First-principles data

## TlNbSe3 in P21/c, (011) surface
r²SCAN+rVV10 results
surface energy γ: 0.3 J/m²